First-principles data

formula, space group, method, remark, result
aluminum vanadate, "P2/c, monoclinic", r2SCAN meta-GGA, -, ΔE_hull 63 meV atom⁻¹; crystal binding energy relative to isolated atoms 6.07 eV per atom; D_calc 4.32 g/cc
Ag10Ge4O13, "P-1, triclinic", r2SCAN meta-GGA, -, ΔE_hull 22 meV atom⁻¹; crystal binding energy relative to isolated atoms 3.88 eV per atom; D_calc 6.75 g/cc
F6LiRhTl, "Cmm2, orthorhombic", r2SCAN meta-GGA, -, ΔE_hull 81 meV atom⁻¹; crystal binding energy relative to isolated atoms 3.72 eV per atom; D_calc 5.56 g/cc; ΔHf (incl. SOC) -2.105 eV per atom
Na3Pu2ScTe6, "C2/m, monoclinic", r2SCAN+rVV10, -, ΔE_hull 6 meV atom⁻¹; crystal binding energy relative to isolated atoms 3.88 eV per atom; D_calc 6.08 g/cc; ΔHf (incl. SOC) -1.351 eV per atom
AlAuTe2, "P1, triclinic", r2SCAN+rVV10, -, ΔE_hull 56 meV atom⁻¹; crystal binding energy relative to isolated atoms 3.43 eV per atom; D_calc 6.51 g/cc; ΔHf (incl. SOC) -0.281 eV per atom
AuF6O3Ru2, "Cm, monoclinic", r2SCAN meta-GGA, -, ΔE_hull 56 meV atom⁻¹; crystal binding energy relative to isolated atoms 3.87 eV per atom; D_calc 5.34 g/cc; ΔHf (incl. SOC) -1.386 eV per atom
Ca5Sb2Te2, "Cmce, orthorhombic", r2SCAN+rVV10, -, ΔE_hull 33 meV atom⁻¹; crystal binding energy relative to isolated atoms 3.92 eV per atom; D_calc 4.15 g/cc; ΔHf (incl. SOC) -1.512 eV per atom
HfNa3Pm3S8, "R-3m, rhombohedral", r2SCAN+rVV10, 4f levels left out, ΔE_hull 29 meV atom⁻¹; D_calc 4.27 g/cc; ΔHf (incl. SOC) -2.029 eV per atom